Calculations on Al2Ni3As (space group No. 166) with r2SCAN meta-GGA yield a Drude plasma energy (mean over directions) of 4.576 eV, a Drude plasma energy (in the basal plane) of 3.922 eV, a Drude plasma energy (along c) of 5.660 eV, a resistivity times mean free path, ρλ (mean over directions) of 13.98 10⁻¹⁶ Ω m², a resistivity times mean free path, ρλ (in the basal plane) of 16.42 10⁻¹⁶ Ω m² and a resistivity times mean free path, ρλ (along c) of 10.78 10⁻¹⁶ Ω m².
Calculations on Sc3ZnO (space group Pm-3m) with DFT (PBEsol) yield a Drude plasma energy (mean over directions) of 3.047 eV, a resistivity times mean free path, ρλ (mean over directions) of 19.66 10⁻¹⁶ Ω m², a Poisson's ratio (Hill average) of 0.202, a longitudinal speed of sound in a polycrystal of 7.004 km/s, a transverse speed of sound in a polycrystal of 4.281 km/s and an elastic Debye temperature of 558.1 K.